Task: estimate the DFT-r2SCAN result for Ca3Pt2As4 (C2/m).
Answer: mean Bader charge (Ca) 1.46 e, mean Bader charge (Pt) -1.04 e and mean Bader charge (As) -0.57 e

Task: estimate the DFT-r2SCAN result for AgAu2Zn6 (C2/m).
Answer: mean Bader charge (Ag) -0.42 e, mean Bader charge (Au) -0.81 e and mean Bader charge (Zn) 0.34 e

Task: estimate the DFT-r2SCAN result for CrRuRh2 (I4/mmm).
Answer: mean Bader charge (Cr) 0.96 e, mean Bader charge (Ru) -0.09 e and mean Bader charge (Rh) -0.43 e

Q: What does DFT-r2SCAN give for YRh4ZnAl2 (P4/mmm)?
A: The mean Bader charge (Y) is 1.60 e, the mean Bader charge (Rh) is -1.33 e, the mean Bader charge (Zn) is 0.44 e and the mean Bader charge (Al) is 1.63 e.

Task: estimate the r2SCAN+rVV10 result for C5H11NO5S (P-1).
Answer: mean Bader charge (C) 0.45 e, mean Bader charge (H) 0.15 e, mean Bader charge (O) -1.26 e, mean Bader charge (N) -1.42 e and mean Bader charge (S) 3.85 e

Q: What does DFT-r2SCAN give for ZrCo4Pt (F-43m)?
A: The mean Bader charge (Zr) is 1.67 e, the mean Bader charge (Co) is -0.14 e and the mean Bader charge (Pt) is -1.10 e.

Q: What does DFT-r2SCAN give for MnPt6Al (P4/mmm)?
A: The mean Bader charge (Mn) is 1.12 e, the mean Bader charge (Pt) is -0.55 e and the mean Bader charge (Al) is 2.19 e.

Task: estimate the r2SCAN+U+rVV10 result for RbSrMnBr5 (C2/c).
Answer: mean Bader charge (Rb) 0.87 e, mean Bader charge (Sr) 1.59 e, mean Bader charge (Mn) 1.32 e and mean Bader charge (Br) -0.76 e

Task: estimate the DFT-r2SCAN result for CdBeS2 (Pmc21).
Answer: mean Bader charge (Cd) 0.93 e, mean Bader charge (Be) 1.68 e and mean Bader charge (S) -1.30 e

Q: What does DFT-r2SCAN give for MnZr4S8 (F-43m)?
A: The mean Bader charge (Mn) is 1.27 e, the mean Bader charge (Zr) is 2.08 e and the mean Bader charge (S) is -1.20 e.

Task: estimate the r2SCAN+rVV10 result for (NO)(BrOF4) (Pnma).
Answer: mean Bader charge (N) 1.05 e, mean Bader charge (Br) 2.34 e, mean Bader charge (O) -0.56 e and mean Bader charge (F) -0.57 e

Task: estimate the r2SCAN+rVV10 result for Ag2MgSnSe4 (I-42m).
Answer: mean Bader charge (Ag) 0.32 e, mean Bader charge (Mg) 1.64 e, mean Bader charge (Sn) 1.30 e and mean Bader charge (Se) -0.90 e

Q: What does r2SCAN+U give for Mn2(PO4)Cl (Pna21)?
A: The mean Bader charge (Mn) is 1.57 e, the mean Bader charge (P) is 3.87 e, the mean Bader charge (O) is -1.56 e and the mean Bader charge (Cl) is -0.76 e.

Task: estimate the r2SCAN+U result for Ba2CoNbO6 (I4/mmm).
Answer: mean Bader charge (Ba) 1.59 e, mean Bader charge (Co) 1.74 e, mean Bader charge (Nb) 2.79 e and mean Bader charge (O) -1.29 e

Q: What does r2SCAN+U+rVV10 give for InVF3 (C2/m)?
A: The mean Bader charge (In) is 0.86 e, the mean Bader charge (V) is 1.61 e and the mean Bader charge (F) is -0.82 e.

Task: estimate the DFT-r2SCAN result for Au2InSb (Amm2).
Answer: mean Bader charge (Au) -0.63 e, mean Bader charge (In) 0.77 e and mean Bader charge (Sb) 0.50 e

Task: estimate the DFT-r2SCAN result for SrLaCuGe3 (Fmmm).
Answer: mean Bader charge (Sr) 1.37 e, mean Bader charge (La) 1.48 e, mean Bader charge (Cu) -0.38 e and mean Bader charge (Ge) -0.82 e

Q: What does DFT-r2SCAN give for VPd5Au2 (Pbam)?
A: The mean Bader charge (V) is 1.33 e, the mean Bader charge (Pd) is -0.13 e and the mean Bader charge (Au) is -0.35 e.

Task: estimate the DFT-r2SCAN result for VCo4Zn3 (I4/mmm).
Answer: mean Bader charge (V) 1.02 e, mean Bader charge (Co) -0.32 e and mean Bader charge (Zn) 0.08 e

Q: What does r2SCAN+rVV10 give for TlAcI (R-3m)?
A: The mean Bader charge (Tl) is -1.01 e, the mean Bader charge (Ac) is 1.77 e and the mean Bader charge (I) is -0.75 e.

Task: estimate the DFT-r2SCAN result for Pb2MgIrO6 (P21/c).
Answer: mean Bader charge (Pb) 1.48 e, mean Bader charge (Mg) 1.77 e, mean Bader charge (Ir) 2.19 e and mean Bader charge (O) -1.15 e

Task: estimate the r2SCAN+rVV10 result for C7H12O4 (P-1).
Answer: mean Bader charge (C) 0.39 e, mean Bader charge (H) 0.19 e and mean Bader charge (O) -1.25 e

Task: estimate the DFT-r2SCAN result for C14 Laves phase SmRe2.
Answer: mean Bader charge (Sm) 1.41 e and mean Bader charge (Re) -0.71 e

Q: What does r2SCAN+U give for Lu3Ni5O12 (Ia-3d)?
A: The mean Bader charge (Lu) is 2.25 e, the mean Bader charge (Ni) is 1.48 e and the mean Bader charge (O) is -1.18 e.

Q: What does DFT-r2SCAN give for AuInO2 (P63/mmc)?
A: The mean Bader charge (Au) is 0.41 e, the mean Bader charge (In) is 1.97 e and the mean Bader charge (O) is -1.19 e.

Q: What does DFT-r2SCAN give for CuZn (C2/m)?
A: The mean Bader charge (Cu) is -0.14 e and the mean Bader charge (Zn) is 0.14 e.

Q: What does DFT-r2SCAN give for Y6Au2N (P21/c)?
A: The mean Bader charge (Y) is 1.45 e, the mean Bader charge (Au) is -3.01 e and the mean Bader charge (N) is -2.06 e.

Task: estimate the r2SCAN+U result for Rb2MnV2O7 (P42/mnm).
Answer: mean Bader charge (Rb) 0.89 e, mean Bader charge (Mn) 1.56 e, mean Bader charge (V) 2.26 e and mean Bader charge (O) -1.12 e

Q: What does DFT-r2SCAN give for NiPt2B (Pnma)?
A: The mean Bader charge (Ni) is 0.33 e, the mean Bader charge (Pt) is -0.32 e and the mean Bader charge (B) is 0.32 e.

Task: estimate the r2SCAN+U result for TlPbUCl6 (P-31c).
Answer: mean Bader charge (Tl) 0.80 e, mean Bader charge (Pb) 1.35 e, mean Bader charge (U) 2.13 e and mean Bader charge (Cl) -0.71 e